[r²SCAN] strontium orthoborate (space group R-3c): unit cell volume (hexagonal axes) = 889.7 Å³, number of formula units Z = 6, volume per atom = 13.48 Å³
[BEEF-vdW] Ni2YP2 (space group Fddd): unit cell volume (Z = 8) = 607.2 Å³
[r2SCAN+rVV10] GdMgPtPb (space group F-43m): volume of the conventional unit cell = 349.6 Å³, number of formula units Z = 4
[r²SCAN] NiFeB2 (space group P21/m): cell volume V = 63.28 Å³, number of formula units Z = 2
[r²SCAN] SrTiSi2O7 (space group Cmcm): unit-cell volume (44 atoms) = 548.2 Å³
[GGA-PBE] Li8Te3O (space group Pm-3m): unit-cell volume (Z = 1) = 226.7 Å³
[r²SCAN] Pb2SSe (space group Cm): cell volume = 700.7 Å³, number of formula units Z = 6, volume per atom = 29.19 Å³
[PET-OMAD-S (machine-learned potential)] AlGa3AsSb3 (space group P3m1): unit cell volume (8 atoms) = 217.6 Å³
[r2SCAN+U] K4Fe3F12 (space group R-3m): volume of the conventional unit cell (hexagonal axes, 57 atoms) = 799.1 Å³, volume per atom = 14.02 Å³
[r2SCAN+rVV10] C13H9N3O4Se (space group P-1): unit cell volume (Z = 2) = 609.6 Å³
[GGA-PBEsol] Pb2Te2Se (space group Cmcm): unit-cell volume (Z = 4) = 618.9 Å³
[HSE12s] SnRh7 (space group Fm-3m): volume of the conventional unit cell = 449.1 Å³, number of atoms in the cell = 32, volume per atom = 14.04 Å³
[GGA-PBEsol] orthorhombic cadmium orthostannate: cell volume = 176.3 Å³, number of atoms in the cell = 14
[GGA-PBEsol] Hf2PbBaO6 (space group P4/mmm): unit cell volume (10 atoms) = 140.6 Å³
[r2SCAN+D4] rock-salt LiCl (space group Fm-3m): conventional cell volume = 129.6 Å³, number of formula units Z = 4
[vdW-DF2] H2Ba2SOI2 (space group Cm): unit cell volume (Z = 2) = 464.0 Å³